Calculated properties

A random solid solution of HgSeTe (Te fraction 0.262) in P3_221 was studied in r²SCAN+rVV10, where its mixing energy equals 8.1 meV/atom, its interaction parameter equals 0.084 eV per shared site, its density equals 8.84 g/cm³ and its volume above Vegard's law equals 0.6 %.

A random solid solution of (Nb0.9375Fe0.0625)2O5 in C2/c was studied in r²SCAN, where its mixing energy equals 12.6 meV/atom, its interaction parameter equals 0.755 eV per shared site, its net spin moment equals 0.05 μB/atom, its density equals 5.22 g/cm³ and its volume above Vegard's law equals 0.1 %.

Within r²SCAN, a random alloy of Cu2HgGe0.4Sn0.6S4 in I-42m is found to have a mixing energy of 2.7 meV/atom, an interaction parameter of 0.090 eV per shared site, a density of 5.57 g/cm³ and a volume above Vegard's law of 0.0 %.

Within r²SCAN, a random solid solution of Ir0.492Au0.508 in Fm-3m is found to have a mixing energy of 355.0 meV/atom, an interaction parameter of 1.420 eV per shared site, a density of 20.41 g/cm³ and a volume above Vegard's law of 0.0 %.

A random alloy of Sc0.5Mn0.5B2 in P6/mmm was studied in r²SCAN, where its mixing energy equals 33.7 meV/atom, its interaction parameter equals 0.404 eV per shared site, its density equals 4.38 g/cm³ and its volume above Vegard's law equals 1.4 %.

A random alloy of MgSi0.25Ge0.75N2 in Pna21 was studied in r²SCAN, where its mixing energy equals 5.3 meV/atom, its interaction parameter equals 0.113 eV per shared site, its density equals 4.13 g/cm³ and its volume above Vegard's law equals 0.0 %.

Within r²SCAN+rVV10, a random solid solution of Bi2Te0.733Se2.267 in R-3m is found to have a mixing energy of 11.4 meV/atom, an interaction parameter of 0.103 eV per shared site, a density of 7.49 g/cm³ and a volume above Vegard's law of 0.5 %.

A random alloy of Y0.25Bi0.75VO4 in I41/amd was studied in r²SCAN, where its mixing energy equals 1.9 meV/atom, its interaction parameter equals 0.062 eV per shared site, its density equals 5.78 g/cm³ and its volume above Vegard's law equals 0.0 %.

A random solid solution of CaSn0.125Zr0.875O3 in Pnma was studied in r²SCAN, where its mixing energy equals -1.5 meV/atom, its interaction parameter equals -0.070 eV per shared site, its density equals 4.73 g/cm³ and its volume above Vegard's law equals 0.0 %.

A random solid solution of Zn0.5Mg0.5V2O4 in I4_1/a was studied in r²SCAN+U, where its mixing energy equals -0.4 meV/atom, its interaction parameter equals -0.012 eV per shared site, its net spin moment equals 0.00 μB/atom, its density equals 4.69 g/cm³ and its volume above Vegard's law equals 0.0 %.

A random alloy of GdTa0.875Nb0.125O4 in C2/c was studied in r²SCAN, where its mixing energy equals 0.1 meV/atom, its interaction parameter equals 0.007 eV per shared site, its net spin moment equals 0.00 μB/atom, its density equals 8.56 g/cm³ and its volume above Vegard's law equals 0.0 %.

Within r²SCAN, a random solid solution of (Co0.75Fe0.25)2MnAl in Fm-3m is found to have a mixing energy of 16.4 meV/atom, an interaction parameter of 0.175 eV per shared site, a net spin moment of 1.44 μB/atom, a density of 6.93 g/cm³ and a volume above Vegard's law of 0.8 %.